Simulation summary

| Crystal | Symmetry | Case | Method | Refractive index at 589 nm (for photon energies below the direct gap) | Refractive-index anisotropy Δn at 589 nm (when below the direct energy gap) |
|---|---|---|---|---|---|
| triclinic GeSiB₂As₄O₁₃ | P1 | gap: HSE06, wavelength: 589, thickness: 500 | r2SCAN with independent particles and HSE06's gap, at 589 nm | 1.60 | 0.101 |